{"compound": "CaSiN2 (calcium silicon nitride)", "space_group": "P4/nmm", "method": "AM05", "remark": "doubtful: it includes the strain energy of another functional's geometry", "formation enthalpy [eV/atom]": -1.23}
{"compound": "TiMo2Ga2", "space_group": "P4/mbm", "method": "r2SCAN meta-GGA", "formation enthalpy [eV/atom]": -0.27}
{"compound": "Co8Mn", "space_group": "I4/mmm", "method": "r2SCAN meta-GGA", "formation enthalpy [eV/atom]": -0.01}
{"compound": "AuLa2As", "space_group": "Cmcm", "method": "r2SCAN+rVV10", "formation enthalpy [eV/atom]": -1.31}
{"compound": "zinc-blende beryllium polonide", "method": "r2SCAN+rVV10", "formation enthalpy [eV/atom]": -0.12}
{"compound": "ZnMg3O4", "space_group": "P4/mmm", "method": "DFT (PBEsol)", "formation enthalpy [eV/atom]": -2.47}
{"compound": "KAgNpS3", "space_group": "Cmcm", "method": "r2SCAN meta-GGA", "formation enthalpy [eV/atom]": -1.45}
{"compound": "ZrRaN2", "space_group": "P4/nmm", "method": "r2SCAN meta-GGA", "formation enthalpy [eV/atom]": -1.43}
{"compound": "HgMg2Se3", "space_group": "Cc", "method": "HSEsol", "formation enthalpy [eV/atom]": -1.04}
{"compound": "Ga2AuNi2", "space_group": "P4/mbm", "method": "r2SCAN meta-GGA", "formation enthalpy [eV/atom]": -0.25}
{"compound": "Cu2Ir2Ni7", "space_group": "P-1", "method": "r2SCAN meta-GGA", "formation enthalpy [eV/atom]": 0.04}
{"compound": "SrSnS2", "space_group": "Pmc21", "method": "rVV10", "formation enthalpy [eV/atom]": -1.49}